Formula & Space group & Method & Result \\
\hline
ZnMn2GeO6 & R3 & r2SCAN+U & unit cell volume (hexagonal axes) 304.5 Å³; number of formula units Z 3 \\
3C-carborundum & F-43m, cubic & SevenNet-l3i5 (machine-learned potential) & unit cell volume (Z = 4) 84.03 Å³ \\
LiAuMoSe4 & I-4 & r2SCAN+rVV10 & unit cell volume (14 atoms) 365.5 Å³ \\
AuIr5 & P4/mmm, tetragonal & PET-OMAD-S (machine-learned potential) & unit cell volume 87.11 Å³; number of atoms in the cell 6 \\
Pb4Se3Te & Cmmm & GFN1-xTB (tight binding) & unit cell volume 432.1 Å³; number of formula units Z 2; volume per atom 27.01 Å³ \\
YVB4 & P6/mmm & SCAN & unit cell volume 57.56 Å³; number of atoms in the cell 6 \\
ordered Ta0.25Nb0.75Se2 & R-3m, rhombohedral & r2SCAN+D3(BJ) & unit cell volume (hexagonal axes) 806.9 Å³; number of atoms in the cell 36 \\
HoInSe2 & R-3m & r2SCAN & unit cell volume (hexagonal axes, 12 atoms) 338.7 Å³ \\
Al2O3 & P21/c & HSE06 & unit cell volume (20 atoms) 190.3 Å³ \\
Tl2CdGeTe4 & I-42m & HSEsol & unit cell volume 493.6 Å³; number of formula units Z 2 \\
MnBaSb2 & I4/mmm, tetragonal & PET-OMat-S (machine-learned potential) & unit cell volume 488.6 Å³; number of atoms in the cell 16 \\
ordered Sn0.1Si0.4Ge0.5 & Cm, monoclinic & r2SCAN & unit cell volume 451.6 Å³; number of atoms in the cell 20; volume per atom 22.58 Å³ \\